Experiment gives PtSn (P63/mmc) a = 4.1, c = 5.43 Å (NiAs type, composition may deviate from nominal). Calculations on NiAs-type PtSn (space group P63/mmc) with BLYP yield a lattice constant a of 4.277 Å and a lattice constant c of 5.622 Å.

Calculations on MnCoNi2Al4 (space group No. 123) with PBEsol yield a lattice constant a of 4.063 Å, a lattice constant c of 5.648 Å, a density of 6.042 g/cm³ and a mean distance to the nearest neighbour of 2.463 Å.

Calculations on Sc2In2Al3N7 (space group No. 8) (-1.6% [010] uniaxial strain) with r2SCAN yield a lattice constant a of 9.820 Å, a lattice constant b of 4.367 Å, a lattice constant c of 6.937 Å, a density of 5.629 g/cm³, a mean distance to the nearest neighbour of 2.074 Å and a shortest distance from Sc to its first shell of neighbours of 2.158 Å.

With PBEsol, we obtain for MnFe7 (space group No. 229) a lattice constant a of 5.568 Å, a density of 8.580 g/cm³ and a mean distance to the nearest neighbour of 2.411 Å.